First-principles data

Formula & Symmetry & Method & Result \\
\hline
Al2Ga2Te3Se3 & No. 8 & vdW-DF3-opt2 & unit cell volume 520.2 Å³; number of formula units Z 2 \\
RhMnTe & No. 216 & GGA-PBEsol & cell volume V 222.5 Å³; number of formula units Z 4; volume per atom 18.55 Å³ \\
TaO & No. 166 & SOGGA & volume of the conventional unit cell (hexagonal axes, Z = 3) 64.63 Å³; volume per atom 10.77 Å³ \\
Zn2SiAs4 & No. 141 & r²SCAN+rVV10 & unit cell volume (28 atoms) 609.3 Å³ \\
Al4Co3 & No. 12 & GGA-PBEsol & unit cell volume (Z = 2) 192.7 Å³; volume per atom 13.76 Å³ \\
Y2Te3 & No. 70 & r²SCAN+rVV10 & volume of the unit cell (Z = 16) 2769 Å³ \\
RbNCO & No. 160 & GGA-PBEsol & cell volume (hexagonal axes) 271.7 Å³; number of formula units Z 3 \\
Sr6GeO8 & Fm-3m & r²SCAN & volume of the conventional unit cell 1011 Å³; number of formula units Z 4 \\
LiRbS & No. 129 & r²SCAN & volume of the conventional unit cell (6 atoms) 140.8 Å³ \\
HfZnMgO4 & No. 74 & r²SCAN & volume of the conventional unit cell 323.5 Å³; number of atoms in the cell 28; volume per atom 11.55 Å³ \\
GaScO3 & No. 148 & GGA-PBE & volume of the conventional unit cell (hexagonal axes, 30 atoms) 328.8 Å³ \\
Ga6AgBr6Cl5 & No. 1 & rev-vdW-DF2 & cell volume V (18 atoms) 515.9 Å³; volume per atom 28.66 Å³ \\